Calculated properties

## tetragonal ordered Ga₀.₅Al₀.₅Sb (I4̄2d)
strained cells' stresses (r2SCAN+rVV10) results
longitudinal modulus, as AMSET was given it: 101 GPa

## orthorhombic Bi₃GaS₆ (Cmc2₁)
strained cells' stresses (r2SCAN) results
longitudinal modulus, as AMSET was given it: 73 GPa

## InGa12AlN14 (R3)
strained cells' stresses (r2SCAN) results
longitudinal modulus, as AMSET was given it: 335 GPa

## HgZn2S3 (Fdd2)
strained cells' stresses (r2SCAN) results
longitudinal modulus, as AMSET was given it: 107 GPa

## tetragonal Al₂BiAs (I4̄2d)
strained cells' stresses (r2SCAN+rVV10) results
longitudinal modulus, as AMSET was given it: 106 GPa

## monoclinic NbSeBr₃ (P2/c)
strained cells' stresses (r2SCAN+rVV10) results
longitudinal modulus, as AMSET was given it: 26 GPa

## hexagonal LiBC (lithium borocarbide) (P6₃/mmc)
strained cells' stresses (r2SCAN+rVV10) results
longitudinal modulus, as AMSET was given it: 349 GPa

## rhombohedral As₂Te₂Se (R3̄m)
strained cells' stresses (r2SCAN+D4) results
longitudinal modulus, as AMSET was given it: 62 GPa

## Mg2ZnAs2 (P3m1), temperature: 900, bands: hse06, carriers: holes, doping: 19
strained cells' stresses (r2SCAN+rVV10) results
longitudinal modulus, as AMSET was given it: 108 GPa

## rhombohedral LiTl₂ZnScTe₄ (R3m), temperature: 600, bands: hse06, carriers: holes, doping: 19
strained cells' stresses (r2SCAN) results
longitudinal modulus, as AMSET was given it: 55 GPa

## orthorhombic Ca₂CdSb₂ (Pnma)
strained cells' stresses (r2SCAN+rVV10) results
longitudinal modulus, as AMSET was given it: 72 GPa

## tetragonal LiBiPd₂O₄ (P4/nmm)
strained cells' stresses (r2SCAN) results
longitudinal modulus, as AMSET was given it: 126 GPa

## tetragonal AgCuZnSiTe₄ (I4̄), temperature: 600, bands: hse06, carriers: holes, doping: 19
strained cells' stresses (r2SCAN+rVV10) results
longitudinal modulus, as AMSET was given it: 85 GPa

## rhombohedral Cs₃In₁₃As₁₀ (R3m), temperature: 600, bands: hse06, carriers: holes, doping: 19
strained cells' stresses (r2SCAN+rVV10) results
longitudinal modulus, as AMSET was given it: 81 GPa

## orthorhombic Sn₃TeSe₂ (Pnma), temperature: 600, bands: hse06, carriers: electrons, doping: 19
strained cells' stresses (r2SCAN+rVV10) results
longitudinal modulus, as AMSET was given it: 50 GPa

## trigonal HfSe₂ (hafnium diselenide) (P3̄m1), temperature: 600, bands: hse06, carriers: holes, doping: 19
strained cells' stresses (r2SCAN+rVV10) results
longitudinal modulus, as AMSET was given it: 68 GPa